DFT (PBEsol) gives cubic CsGaO2 (space group Fd-3m, No. 227) a volume of the unit cell of 592.0 Å³ and a number of atoms in the cell of 32.

r²SCAN+rVV10 gives Cs3F2Cl (space group P-3m1) a unit-cell volume of 182.9 Å³ and a number of formula units Z of 1.